Simulation summary

We ran hybrid DFT (HSE06) on the (102) surface of EuCuTeF in P4/nmm (ending in CuF over Te, from the bulk band edges) and found that its valence band maximum below the vacuum level is 4.24 eV.
When the (001) surface plane of Sr2BiV3O11 in P-1, #2 (terminated by O over O and SrBiO, from the bulk band edges) is calculated with hybrid DFT (HSE06), the valence band maximum below the vacuum level is 7.02 eV.
We ran hybrid DFT (HSE06) on the (100) surface plane of ZrP2S7 in Fddd, #70 (terminated by S over S and S, from the bulk band edges) and found that its valence band maximum below the vacuum level is 6.90 eV.
When the (001) surface plane of orthorhombic lead zirconate (terminated by O over O and 2 Zr, from the bulk band edges) is calculated with hybrid DFT (HSE06), the valence band maximum below the vacuum level is 5.68 eV.
When the (0001) surface plane of Sr3(BO3)P in P63/mmc, #194 (terminated by a half-occupied layer of P over Sr, from the bulk band edges) is calculated with hybrid DFT (HSE06), the valence band maximum below the vacuum level is 5.68 eV.
When the (021) surface plane of Sr4Fe4O11 in Cmmm, #65 (terminated by O over Fe4O5, from the bulk band edges) is calculated with hybrid DFT (HSE06), the valence band maximum below the vacuum level is 6.66 eV.
When the (001) surface plane of GeSb2Te4 (GST124) in C2/m, #12 is calculated with r2SCAN+rVV10, the valence band maximum below the vacuum level is 4.61 eV.
When the (21-34) surface plane of TiTa3O6 in R-3, #148 (terminated by TiTa3O6 over TiTa3O6, from the bulk band edges) is calculated with r2SCAN+U, the valence band maximum below the vacuum level is 3.80 eV.